Task: estimate the PBE0 result for N on O's site next to a vacancy of O in hexagonal La2O3 (space group P-3m1) (remark: N_O–v_O(+6) has rearranged away from the named sites; N_O–v_O(+6) may not be converged; a level of N_O–v_O may be missing).
Answer: transition level above valence band (+6/+4) 1.91 eV

Task: estimate the DD-RSH-CAM result for a missing Ag atom in AgZn<sub>2</sub>AlTe<sub>4</sub> (space group I-42m).
Answer: transition level above valence band (0/-1) 0.05 eV and transition level below conduction band (0/-1) 2.45 eV

Task: estimate the DD-RSH-CAM result for C substituting for As in ZnAlAsSe (space group R3m).
Answer: transition level above valence band (0/-1) 0.08 eV and transition level below conduction band (0/-1) 2.76 eV

Q: What does HSE06 give for a missing Hg atom in Mg<sub>2</sub>HgZnSe<sub>4</sub> (space group I-42m)?
A: The transition level above valence band (+2/0) is 0.77 eV, the transition level below conduction band (+2/0) is 1.36 eV, the transition level above valence band (0/-1) is 0.87 eV, the transition level below conduction band (0/-1) is 1.27 eV, the transition level above valence band (-1/-2) is 0.97 eV and the transition level below conduction band (-1/-2) is 1.17 eV.

Q: What does HSE06 give for La on Hf's site next to W on Hf's site in monoclinic HfO2 (space group P21/c) (remark: some electrons of La_Hf–W_Hf(-4) may be the host's own)?
A: The transition level above valence band (-2/-4) is 5.54 eV and the transition level below conduction band (-2/-4) is 0.14 eV.

Q: What does HSE06 give for interstitial O in CaGe4O9 (space group C2)?
A: The transition level above valence band (+2/+1) is 0.39 eV, the transition level below conduction band (+2/+1) is 4.78 eV, the transition level above valence band (+1/0) is 2.08 eV, the transition level below conduction band (+1/0) is 3.08 eV, the transition level above valence band (0/-2) is 2.67 eV and the transition level below conduction band (0/-2) is 2.50 eV.

Task: estimate the r2SCAN with HSE06 band edges result for Sn substituting for Bi in BaBiBS<sub>4</sub> (space group C2/m) (remark: further charges may be stable).
Answer: transition level above valence band (+1/-1) 1.17 eV and transition level below conduction band (+1/-1) 1.61 eV

Task: estimate the HSE06 result for a missing Te atom in Mg<sub>2</sub>Te<sub>2</sub>O<sub>7</sub> (space group Cm).
Answer: transition level above valence band (+1/-1) 2.06 eV, transition level below conduction band (+1/-1) 2.43 eV, transition level above valence band (-1/-2) 2.65 eV and transition level below conduction band (-1/-2) 1.84 eV

Q: What does HSE06 give for Li on Hg's site in MgHg2Se3 (space group Imm2) (remark: further charges may be stable)?
A: The transition level above valence band (+1/-1) is 0.04 eV and the transition level below conduction band (+1/-1) is 0.93 eV.

Task: estimate the r2SCAN+rVV10 with HSE06 band edges result for O vacancy in TiSnO3 (space group P21/m) (site 2e at 0.81 0.25 0.33).
Answer: transition level above valence band (-1/-2) 2.83 eV and transition level below conduction band (-1/-2) 0.26 eV

Task: estimate the HSE06 result for a S antisite on the Sn site in berndtite (SnS<sub>2</sub>) (space group P-3m1) (remark: further charges may be stable).
Answer: transition level above valence band (+1/0) 0.33 eV and transition level below conduction band (+1/0) 2.07 eV

Task: estimate the DD-RSH-CAM result for F on O's site in Pr2(HPO3)3·H2O (space group P21/c) (site 4e at 0.34 0.12 0.8) (remark: 4f levels left out).
Answer: transition level above valence band (+1/-1) 5.75 eV and transition level below conduction band (+1/-1) 4.06 eV